Computed values

[DFT (PBEsol)] Be2Zn3CdS4Te2 in P1: direction-averaged optical dielectric constant = 6.993, direction-averaged n(0) = 2.644
[r²SCAN+rVV10 shifted to the HSE06 gap] PbThTe3 in P21/m, monoclinic: calculated absorption onset relative to the band gap = 0.17 eV, E_onset (direct absorption, α = 10/μm) = 2.04 eV, absorption coefficient at 589 nm from direct transitions = 12 per μm, photovoltaic efficiency limit of a 0.5 μm film from direct optical transitions = 28.5 %
[r²SCAN+U] KCrO2 in P63/mmc: E_hull = 0.0 meV/atom, crystallographic density D_x = 4.27 g/cm3
[r²SCAN+rVV10] CoSi(100) [P213]/Ba2HfS4(001) [I4/mmm] stack (remark: this method failed a lab check: work of separation): work of separation = 0.99 J m⁻²
[r2SCAN meta-GGA] Y3CoSn in P21/m, 119Sn Mössbauer spectrum: isomer shift (IS) at the Sn site relative to CaSnO3 or SnO2 = 1.74 mm/s, ΔE_Q(Sn) = 0.25 mm/s, principal component of the electric field gradient at the tin site = -2.64 ×10²¹ V/m², quadrupole asymmetry parameter for tin = 0.89
[DFT-LDA] BaSr2SnC in P4/mmm, tetragonal: volume = 29 Å³/atom
[r2SCAN meta-GGA] K2Bi2Al2O7 in P-3m1, trigonal: E_hull = 11 meV/atom, energy of cohesion = 4.78 eV per atom, crystallographic density D_x = 4.77 g/cm3, SOC-corrected formation energy = -2.158 eV per atom
[r2SCAN meta-GGA] LiGa2Al3O8 in P4332: crystallographic density D_x = 4.59 g/cm3, decomposition energy ΔE_d (compound minus competing phases) = -31 meV/atom, energy of cohesion = 5.74 eV per atom